formula; symmetry; functional; result
Ge2BiSbTe5; Cm; PET-OMat-S (machine-learned potential); "cell volume V 599.5 Å³; number of atoms in the cell 18"
orthorhombic SiSn; I2_12_12_1; PBEsol; "cell volume V 425.4 Å³; number of formula units Z 8"
tetragonal TiVO4; I4_1md; MACE-MPA-0 (machine-learned potential); "cell volume V 252.7 Å³; number of atoms in the cell 24"
tetragonal KRh2P2; I4/mmm; PBE; "cell volume V 204.6 Å³; number of formula units Z 2; volume per atom 20.46 Å³"